compound & symmetry & method & lowest Γ-point phonon frequency excluding acoustic modes (imaginary reported as negative) [cm-1] \\
\hline
Co1 Ir3 Sb4 Se4 & R3, No. 146 & HSE & 102.4 \\